First-principles data

Formula  Space group  Method  Remark  Result
half-Heusler AuScSn  -  r2SCAN  -  unit cell volume 269.9 Å³; number of formula units Z 4; volume per atom 22.49 Å³
Co3Fe2Ni2Pt  Fmm2  PBEsol  -  unit cell volume 359.5 Å³; number of formula units Z 4; volume per atom 11.23 Å³
H4NiTa3  P4/mmm  r2SCAN  -  unit cell volume 74.48 Å³; number of formula units Z 1
palmierite-type strontium orthovanadate  -  HSE06  -  unit cell volume (hexagonal axes, 39 atoms) 553.1 Å³
Pb3Pt12Sn  Im-3m  PET-OMAD-S (machine-learned potential)  -  unit cell volume (32 atoms) 533.2 Å³
CrMnAlSb  P21  PET-OMat-S (machine-learned potential)  -  unit cell volume (Z = 2) 125.7 Å³
Au2MgMnN2Ni4  I4/mmm  HSE03  not the ground state; doubtful  unit cell volume 241.9 Å³; number of formula units Z 2; volume per atom 12.09 Å³
B3Ca4N6Na  Im-3m  PBEsol  -  unit cell volume 372.1 Å³; number of atoms in the cell 28
BaCaCu2Zn2  P-3m1  LDA  -  unit cell volume 127.2 Å³; number of atoms in the cell 6; volume per atom 21.21 Å³
Cu2F6Pd  P2_1  r2SCAN  -  unit cell volume 220.0 Å³; number of formula units Z 2; volume per atom 12.22 Å³
Ag7Cd4CuS16Si4  I-4  r2SCANh  -  unit cell volume 1396 Å³; number of formula units Z 2
rock-salt lead selenide  -  PET-OMat-S (machine-learned potential)  -  unit cell volume 240.3 Å³; number of atoms in the cell 8
Be2P2S6  C2/m  r2SCAN+rVV10  -  unit cell volume (Z = 2) 355.8 Å³
AlGa3La4O12  R-3  MACE-MPA-0 (machine-learned potential)  -  unit cell volume (hexagonal axes) 713.4 Å³; number of formula units Z 3
Cd2Hg2Se3Te  R3m  SOGGA  -  unit cell volume (hexagonal axes, 24 atoms) 712.0 Å³
InS2Sc  P6_3/mmc  PBEsol  -  unit cell volume (Z = 2) 171.5 Å³